DFT results

r2SCAN meta-GGA run on LiCu6O8 (#2), (02-1) facet finished: adsorption energy E_ads of F at the r2SCAN level = 0.48 eV